First-principles data

RhGa3 (P42/mnm) | OFR2 | volume of the unit cell: 272.3 Å³ | number of formula units Z: 4 | volume per atom: 17.02 Å³
ZrHf2N4 (Pm) | GGA-PBE | unit cell volume: 226.2 Å³ | number of formula units Z: 2